First-principles data

MgHg7Te8 [P-4m2], (118) surface by r2SCAN+rVV10 → surface energy 0.3 J/m2